Simulation summary

Within r²SCAN, orthorhombic V12WAl3 (Pmmm, No. 47) is found to have an electrons per atom (filled shells, V 3d) of 4.0, a band centre from the Fermi level (filled shells, V 3d) of -1.44 eV, an electrons per atom (filled shells, W 5d) of 5.1, a band centre from the Fermi level (filled shells, W 5d) of -2.31 eV, an electrons per atom (filled shells, Al 3p) of 2.6 and a band centre from the Fermi level (filled shells, Al 3p) of -2.61 eV.